{"compound": "La2ZnPdO6", "space_group": "P21/c, no. 14", "system": "300 K", "method": "r2SCAN", "κ_L,a [W/mK]": 4.2, "κ_lat (b axis) [W/mK]": 3.3, "c-axis lattice thermal conductivity [W/mK]": 4.3}
{"compound": "CaGeSeO6", "space_group": "P312, no. 149", "system": "300 K", "method": "r2SCAN", "lattice heat conductivity [W/mK]": 14, "k_L (no isotope scattering) [W/mK]": 14, "phonon thermal conductivity for a grain size of 100 nm [W/mK]": 8.7, "thermal diffusivity α (lattice only) [mm²/s]": 5.4, "C_V/V [MJ/(m³ K)]": 2.50, "heat-capacity-weighted anharmonic linewidth (% of frequency)": 0.96}
{"compound": "SrHI", "space_group": "P4/nmm, no. 129", "system": "300 K", "method": "r2SCAN+rVV10", "κ_L,a [W/mK]": 3.1, "κ_lat (b axis) [W/mK]": 3.1, "c-axis lattice thermal conductivity [W/mK]": 1.6}
{"compound": "YSc2N3", "space_group": "Immm", "system": "at 300 K", "method": "r2SCAN", "lattice heat conductivity [W/mK]": 11, "k_L (no isotope scattering) [W/mK]": 11, "phonon thermal conductivity for a grain size of 100 nm [W/mK]": 7.3, "thermal diffusivity α (lattice only) [mm²/s]": 4.2, "C_V/V [MJ/(m³ K)]": 2.62, "heat-capacity-weighted anharmonic linewidth (% of frequency)": 2.3}